Calculated properties

Formula & Space group & Method & Result \\
\hline
orthorhombic gallium aluminum nitride (GaAlN₂) & Pmn2₁ & DFT (PBEsol) & conventional cell volume 87.32 Å³; number of formula units Z 2 \\
orthorhombic La-Ga-Al compound La₄Ga₃Al & Pmm2 & DFT (r2SCAN) & conventional cell volume 227.2 Å³; number of formula units Z 1; volume per atom 28.40 Å³ \\
tetragonal niobium molybdenum telluride (Nb₃MoTe₂) & P4mm & r2SCAN+rVV10 & conventional cell volume (Z = 1) 127.3 Å³ \\
rhombohedral SiGeSb₂Se₆ & R3 & rev-vdW-DF2 & conventional cell volume (hexagonal axes) 798.8 Å³; number of formula units Z 3 \\
rhombohedral palladium zinc lead sulfide (Pd₃ZnPbS₂) & R3̄m & DFT (PBEsol) & conventional cell volume (hexagonal axes, 21 atoms) 389.8 Å³; volume per atom 18.56 Å³ \\
monoclinic Cu₂SiSe₂S & Cc & hybrid DFT (HSE06) & conventional cell volume (Z = 4) 480.2 Å³ \\
anti-CdI2-type Ti2O & P-3m1 & HISS & conventional cell volume (3 atoms) 35.33 Å³ \\
orthorhombic Mg-Cd-Pb compound Mg₂CdPb & Pmm2 & DFT (PBE) & conventional cell volume (Z = 1) 97.26 Å³ \\
orthorhombic MoTe₂O₇ & Pmn2₁ & r2SCAN+rVV10 & conventional cell volume (Z = 2) 309.0 Å³ \\
monoclinic gallium aluminum sulfide (GaAlS₃) & C2/m & MACE-MPA-0+D3(BJ) (machine-learned potential) & conventional cell volume 375.6 Å³; number of atoms in the cell 20; volume per atom 18.78 Å³ \\
tetragonal Na-Tl compound Na₄Tl & I4/m & DFT (r2SCAN) & conventional cell volume (Z = 2) 303.6 Å³; volume per atom 30.36 Å³ \\
NaLiY3Te2Se3 & R3m & r2SCAN+rVV10 & conventional cell volume (hexagonal axes, 30 atoms) 779.4 Å³ \\